DFT results

* rhombohedral ordered Zn0.6Hg0.4Se (R3m, no. 160): SevenNet-l3i5 (machine-learned potential) (remark: without LO-TO splitting) highest optical phonon frequency at Γ 202 cm^-1
* mullite-type Bi2Al4O9, substitutional Mg on the Al site, site 4e at 0 0 0.26: r2SCAN with HSE06 band edges (remark: further charges may be stable) unpaired electron number in the q = 0 state 1, unpaired electron number in the q = -1 state 0.00
* YAuGa (P-6m2): r2SCAN average interband contribution to Im(ε) in the 800–2500 nm range 30
* Er5S7 (C2/m): r2SCAN minimum Er–S interatomic distance 2.64 angstrom